Computed values

r2SCAN, for the best-conducting or the mean polarisation predicts that NbMo2Al (space group Ama2) (remark: above a zero of ε1 at 0.25 eV that is too damped to count) has an energy of the lowest-lying plasmon mode for the most conducting or the mean polarization of 20.73 eV.

r2SCAN, for the best-conducting or the mean polarisation gives RhTe2 (space group Pnnm) (remark: above a zero of ε1 at 1.21 eV that is too damped to count) an energy of the lowest-lying plasmon mode for the most conducting or the mean polarization of 18.42 eV.

r2SCAN, for the best-conducting or the mean polarisation gives ThOs2Si2 (space group I4/mmm) (wavelength: 800, thickness: 10) (remark: above a zero of ε1 at 1.93 eV that is too damped to count) an energy of the lowest-lying plasmon mode for the most conducting or the mean polarization of 17.72 eV.

r2SCAN, for the best-conducting or the mean polarisation gives HfNb2S9 (space group P2_1/m) (wavelength: 633, thickness: 10) (remark: above a zero of ε1 at 2.08 eV that is too damped to count) an energy of the lowest-lying plasmon mode for the most conducting or the mean polarization of 20.54 eV.

r2SCAN, for the best-conducting or the mean polarisation gives Na3AgGaVO4 (space group R3m) (wavelength: 633, thickness: 10) an energy of the lowest-lying plasmon mode for the most conducting or the mean polarization of 2.45 eV.

r2SCAN+rVV10, for the best-conducting or the mean polarisation predicts that Mo9NiSi6 (space group Cm) (remark: above a zero of ε1 at 1.74 eV that is too damped to count) has an energy of the lowest-lying plasmon mode for the most conducting or the mean polarization of 22.08 eV.

r2SCAN, for the best-conducting or the mean polarisation gives W2N3 (space group P63/mmc) (remark: above a zero of ε1 at 1.01 eV that is too damped to count) an energy of the lowest-lying plasmon mode for the most conducting or the mean polarization of 15.93 eV.

r2SCAN, for the best-conducting or the mean polarisation predicts that Γ-Fe4Zn9 (remark: above a zero of ε1 at 0.90 eV that is too damped to count) has an energy of the lowest-lying plasmon mode for the most conducting or the mean polarization of 13.27 eV.